[perturbation theory (r2SCAN)] rhombohedral CdAlBiTe in R3m, temperature: 600, bands: hse06, carriers: holes, doping: 19: electronic relative permittivity εel provided to AMSET = 11.5
[DFT (PBEsol)] monoclinic RbInAs in C2/m: K0 = 25 GPa
[r2SCAN+U shifted to the HSE06 gap] monoclinic Co₂VO₃(PO₄) in Cm: RI at 589 nm (vibration direction 5° from a) = 2.06, index of refraction for b-polarized light (589 nm) = 2.18, n (λ = 589 nm, E nearly ⊥ ab) = 2.20
[r2SCAN meta-GGA] orthorhombic W₃CrB₄ in Amm2: logarithmic volume derivative of the magnetic moment = 2.63, bulk modulus = 320 GPa
[the study of adsorption in HSE06+D4 (starting from r2SCAN+rVV10's structures)] orthorhombic Nb₃I₇(010) surface in Cmce, slab: large: HSE06-D4 adsorption energy of CO = -0.81 eV
[r2SCAN meta-GGA] Sr2Cu2O5 in Ima2: magnetization M = 0.0 μB per atom
[DFT (PBEsol)] rhombohedral Zr₂CTe in R-3m: shear elastic modulus = 86 GPa, elastic modulus (E) = 216 GPa
[r2SCAN+U] hexagonal K₂MnF₆ in P6₃mc: mean local plus induced spin moment per Mn atom = 3 μB
[r2SCAN+SOC] monoclinic Zr₃Ni₂Pd₂Sb₄ in Pm (remark: The undoped crystal's own electrons and holes change the coefficient by 10 μV/K or more up to 10²¹ per cm³ at 300 K, up to 10²¹ at 600 K and up to 10²¹ at 900 K, and the second set's often at heavier doping and lower temperature too. Those values, of which some even have their sign reversed, hang on the overlap, and on giving electrons and holes the same relaxation time. HSE06 gives these bands no gap): intrinsic Seebeck coefficient along the least conductive principal axis at 300 K = -86 μV K⁻¹, intrinsic Seebeck coefficient along the least conductive principal axis at 600 K = -108 μV K⁻¹, intrinsic Seebeck coefficient along the least conductive principal axis at 900 K = -106 μV K⁻¹
[r2SCAN with HSE06 band edges] orthorhombic CdBe₂Se₃ in Fdd2, indium atom occupying a cadmium lattice site: no. of unpaired electrons for defect charge +1 = 0.00, no. of unpaired electrons for defect charge 0 = 1, no. of unpaired electrons for defect charge -1 = 0.00
[r2SCAN+rVV10] K3PaSe4 in Cmmm: m*h,∥c = 1.2 mₑ, effective mass of holes in the a direction = 1.4 mₑ, m*h,b = 1.8 mₑ
[r2SCAN meta-GGA] hafnon (HfSiO₄), complex formed by a fluorine atom occupying an oxygen lattice site and a phosphorus atom occupying a silicon lattice site: trap level Et − Ev (2+/0) = 3.00 eV, trap level Et − Ev (0/4-) = 5.36 eV
[r2SCAN meta-GGA] CuAlC4N4 in P-43m: lowest ω_opt(Γ) (< 0 if imaginary) = 63.62 1/cm, average ε∞ = 2.757, static refractive index n(0) averaged over directions = 1.661, linear birefringence (e-ray index minus o-ray index) = 0.000
[r2SCAN+rVV10] RbTlCu2I4 in I222: energy above the hull (EAH) = 86 meV atom⁻¹, E_coh = 2.78 eV per atom, D_calc = 5.25 g/cc, formation energy E_f calculated with spin–orbit coupling (SOC) = -0.593 eV per atom
[r2SCAN meta-GGA] monoclinic La₈Mg₂In in C2/m: Bader partial charge averaged over La sites = 0.39 e, Bader partial charge averaged over Mg sites = -0.67 e, Bader partial charge averaged over In sites = -1.78 e
[r2SCAN+rVV10] Al-Zr-Hf-O glass (cation ratio Al:Zr:Hf = 46:38:16) (remark: a learned potential made the glass; this method failed its lab check; its conductivities tend to be low): Allen–Feldman (AF) thermal conductivity at T = 300 K = 1.02 W/m·K, thermal diffusivity κ/(ρc) at 300 K = 0.402 mm²/s
[r2SCAN meta-GGA] tetragonal CrMn₂CuN in P-4m2: logarithmic volume derivative of the magnetic moment = 0.80, bulk modulus = 129 GPa
[r2SCAN+rVV10] trigonal BaTaNbS₆ in P3, calculated at 300 K: cubic anharmonic force as a percentage of the harmonic force at classical thermal displacements = 19, 100 × τ_4ph⁻¹/τ_total⁻¹ for heat-carrying modes = 15, wave-like tunneling share of κL in percent = 23
[r2SCAN+rVV10] triclinic C₁₄H₁₂ClIN₂O₃ in P-1: n-type DOS effective mass = 4.9 mₑ, effective density of states for electrons at T = 300 K = 2.7e+20 cm⁻³, energy offset of the second conduction band from the first = 0.00 eV, effective mass (holes) = 8.3 mₑ, hole density-of-states effective mass = 5.2 mₑ, effective density of states at the valence band edge at 300 K = 3e+20 cm⁻³
[HSE06 hybrid DFT] monoclinic K₂ZrGe₂O₇ in C2/c, antimony atom occupying a germanium lattice site (remark: further charges may be stable): trap level Et − Ev (+/-) = 3.79 eV, trap depth Ec − Et (+/-) = 2.15 eV
[r2SCAN+rVV10] trigonal FeGa₂S₄: shear elastic modulus = 24.3 GPa, elastic modulus (E) = 61.2 GPa, Poisson's ratio ν = 0.26, D_calc = 3.85 g/cc, bulk modulus = 39.3 GPa, A^U = 1.9
[r2SCAN meta-GGA] cubic Nb₃Co₂Si in Fd-3m (remark: without LO-TO splitting): top zone-centre optical mode = 401 1/cm
[r2SCAN+U] cubic LiSr₄Mo₃O₁₂ in Im-3m: cell volume per atom = 13 Å3/atom
[r2SCAN+rVV10] monoclinic SrSnSe₂ in P2₁/c: energy above the hull (EAH) = 9 meV atom⁻¹, E_coh = 4.13 eV per atom, D_calc = 5.16 g/cc, formation energy E_f calculated with spin–orbit coupling (SOC) = -1.418 eV per atom
[r2SCAN+SOC] monoclinic BaSrBi₂O₆ in P2₁, mobile electrons (remark: The undoped crystal's own electrons and holes change the coefficient by 10 μV/K or more up to 10¹⁸ per cm³ at 600 K and up to 10¹⁹ at 900 K, and the second set's often at heavier doping and lower temperature too. Those values hang on the gap, and on giving electrons and holes the same relaxation time. r2SCAN usually makes a gap too narrow. HSE06 gives these bands a gap of 1.00 eV): thermopower at 300 K for a doping level of 1e+18 cm⁻³ = -373 μV K⁻¹, thermopower at 300 K for a doping level of 1e+19 cm⁻³ = -190 μV K⁻¹, thermopower at 300 K for a doping level of 1e+20 cm⁻³ = -82 μV K⁻¹, thermopower at 300 K for a doping level of 1e+21 cm⁻³ = -33 μV K⁻¹
[r2SCAN meta-GGA] Mg4Rh2GaSi in P-6m2: interband ε2 at 0.5 eV = 15, interband ε2 at 0.75 eV = 20, interband ε2 at 1 eV = 15, interband ε2 at 1.25 eV = 16, interband ε2 at 1.5 eV = 14, interband ε2 at 2 eV = 17
[r2SCAN+rVV10 and r2SCAN] triclinic BaBi₂F₁₂ in P1: frequency ω of the strongest infrared-active mode = 519 1/cm, intensity of the strongest IR band = 282 km/mol, total infrared absorption intensity = 2417 km/mol, largest ωLO among the polar modes = 613 1/cm
[r2SCAN+rVV10] orthorhombic K₃TaS₄ in Pnma: average on-site IFC (K) = 29 N/m, average on-site IFC (Ta) = 465 N/m, average on-site IFC (S) = 130 N/m
[r2SCAN+rVV10] Ag2CdIBr3 in P1: hole effective mass at 19° from the c axis = 0.57 mₑ, effective hole mass along a direction tilted 22° from the normal to the b–c plane = 2.3 mₑ, hole mass mh at 22 degrees from [1−10] = 3.6 mₑ
[r2SCAN+U] monoclinic Sr₃CrTi₂O₉ in C2/m (remark: has imaginary modes): maximum imaginary frequency in the phonon spectrum (given as negative) = -34 1/cm, maximum phonon frequency = 838 1/cm, highest LO phonon frequency at Γ = 832 1/cm
[r2SCAN meta-GGA] trigonal TiPd₂O₆ in P-31m, in the ZrPd₂O₆ lattice (remark: doubtful): average ε∞ = 13.24, static refractive index n(0) averaged over directions = 3.638
[r2SCAN meta-GGA] hexagonal Hf₃IrCu₂Al₃ in P-62m: nearest-neighbour bond length d(Cu–Al) = 2.49 Å, nearest-neighbour bond length d(Ir–Al) = 2.59 Å, nearest-neighbour bond length d(Hf–Ir) = 2.73 Å